PET-OMat-S (machine-learned potential) gives Ru2MnMg (space group R-3m) a θD from elastic constants of 400.6 K. r2SCAN predicts that RuNiLa (space group Imma) has a modulus of the nickel nuclear quadrupole coupling e²Qq/h of 16.4 MHz, a highest NQR transition frequency for Ni of 8.41 MHz, an EFG tensor eigenvalue Vzz for Ru of -7.95 ×10²¹ V/m², an EFG asymmetry parameter η at the Ru site of 0.69, a modulus of the ruthenium nuclear quadrupole coupling e²Qq/h of 88.5 MHz and a highest NQR transition frequency for Ru of 24.7 MHz. r²SCAN+U predicts that CrHgAsO6 (space group P312) has a nearest-neighbour As–O distance of 1.83 Å, a nearest-neighbour Cr–O distance of 1.86 Å and a nearest-neighbour Hg–O distance of 2.37 Å. r2SCAN predicts that aluminum orthotantalate (space group C2/m) has a highest LO frequency of the IR-active modes of 1054 cm^-1.